Calculated properties

derived from AMSET without the carriers' screening of phonons (r2SCAN's bands fitted to HSE06's, with spin-orbit coupling), and from the phonons' Boltzmann equation (r2SCAN+rVV10) predicts that Ge2As3P [Cm] (temperature: 300) has a dimensionless figure of merit at 900 K, optimized over hole concentration, with the phonon thermal conductivity scaled from 300 K of 1.01.